Calculated properties

crystal	symmetry	method	result
BaSrAg₂Zn₂	P3̄m1	r2SCAN+SOC	unit cell volume 164.5 Å³; number of formula units Z 1
NaAcPb₂Se₂S₂	Imm2	GGA-PBEsol	unit cell volume 438.5 Å³; number of atoms in the cell 16
MoRh₈	I4/mmm	PET-MAD-S 1.6 (machine-learned potential)	unit cell volume 249.0 Å³; number of formula units Z 2
Hf4Te7S	P3m1	rVV10	unit cell volume 367.6 Å³; number of atoms in the cell 12